formula, symmetry, system, method, remark, result
Cs3B6H12Se4Br, "P6_3mc, #186", "boron on the selenium site (B_Se), site 6c at 0.23 0.77 0.6", r2SCAN with HSE06 band edges, -, "ZPL of the conduction-band-to-defect transition (initial charge state 0) 2.25 eV; lattice relaxation energy for electron capture by the 0 charge state 0.72 eV; ⟨ħω⟩ (e⁻ capture, initial q = 0) 86 meV; classical barrier for nonradiative electron capture in the 0 charge state 0.81 eV; emission peak energy for radiative electron capture in charge state 0 1.53 eV; 300 K emission peak width (FWHM) for capture of a CBM electron by the 0 charge state 0.61 eV"
mercury zinc telluride HgZn2Te3, "Cc, #9", tellurium self-interstitial (Te_i), r2SCAN+rVV10 with HSE06 band edges, -, "ZPL of the conduction-band-to-defect transition (initial charge state +1) 1.16 eV; lattice relaxation energy for electron capture by the +1 charge state 0.24 eV; ⟨ħω⟩ (e⁻ capture, initial q = +1) 13 meV; lower-bound estimate of the Huang–Rhys parameter S for electron trapping in charge state +1 18.4; classical barrier for nonradiative electron capture in the +1 charge state 0.88 eV; emission peak energy for radiative electron capture in charge state +1 0.92 eV"
AgCuGa2Se4, I-4, interstitial Se, r2SCAN with HSE06 band edges, -, "ZPL of the conduction-band-to-defect transition (initial charge state +1) 1.04 eV; lattice relaxation energy for electron capture by the +1 charge state 0.19 eV; ⟨ħω⟩ (e⁻ capture, initial q = +1) 16 meV; lower-bound estimate of the Huang–Rhys parameter S for electron trapping in charge state +1 11.8; classical barrier for nonradiative electron capture in the +1 charge state 0.91 eV; emission peak energy for radiative electron capture in charge state +1 0.84 eV"
calcium tantalum oxide Ca4Ta2O9, "P2_1/c, #14", "substitutional lanthanum impurity at the calcium site (La_Ca), site 4e at 0.29 0.5 0.77", r2SCAN with HSE06 band edges, further charges may be stable, "zero-phonon line (ZPL) for hole capture at q = 0 4.90 eV; structural relaxation energy after a defect of charge 0 captures a hole 0.87 eV; ⟨ħω⟩ (h⁺ capture, initial q = 0) 79 meV; lower bound on the HR factor for hole capture at charge 0 11.0; classical hole capture barrier from the configuration coordinate diagram (initial charge 0) 4.68 eV; emission maximum assuming radiative hole capture by a center of charge 0 4.03 eV"